First-principles data

Calculations on Li$_{3}$MnAl$_{3}$O$_{7}$ (Cm, #8) with r²SCAN+U yield a largest site-resolved magnetic moment of 4.09 μB, a μ_0M_s of 0.00 T and an E(lowest non-FM order) − E(FM) of -56 meV per magnetic atom.

With DFT-PBEsol, we obtain for Ta2CoB2 (P4/mbm) (remark: the magnetic order is undecided) a largest site-resolved magnetic moment of 0.96 μB, a μ_0M_s of 0.00 T, a modulus of the electron spin polarization P(E$_{F}$) of 0.00 % and an E(lowest non-FM order) − E(FM) of -3 meV per magnetic atom.

Calculations on Be$_{8}$Ni$_{9}$Cr$_{13}$Sn$_{2}$O$_{40}$ (P$\bar{1}$, #2) with DFT-r2SCAN yield a largest site-resolved magnetic moment of 2.51 μB, a μ_0M_s of 0.17 T, a modulus of the electron spin polarization P(E$_{F}$) of 100 % and an E(lowest non-FM order) − E(FM) of -24.7 meV per magnetic atom.

Calculations on BaTiO (P$\bar{1}$, #2) with DFT-r2SCAN yield a largest site-resolved magnetic moment of 0.07 μB, a μ_0M_s of 0.00 T and a modulus of the electron spin polarization P(E$_{F}$) of 0.00 %.